At the r²SCAN+rVV10 with HSE06 band edges level, Fm-3m Pt(110) on F-43m SiGe(110) (remark: this method failed a lab check: a barrier's change between two metals on one substrate) shows a Schottky barrier Φ_n of 1.01 eV and a Schottky barrier Φ_p of -0.01 eV.

At the HSE03 level, PtFeCo6 (Cmmm) shows a volume of 12.6 A^3/atom.

At the r2SCAN level, LaEu2Rh (Cmcm) shows a worst-axis ρ_0λ of 79.7 ×10⁻¹⁶ Ω m².

According to r²SCAN+rVV10, V6Cr5Co (Immm) (partner: MgO(001), face: (0 1 0)) has an adhesion energy per unit area on MgO(001) at the r²SCAN+rVV10 level of 2.38 J m-2 and a W_ad/W_coh with MgO(001) (r²SCAN+rVV10) of 0.40.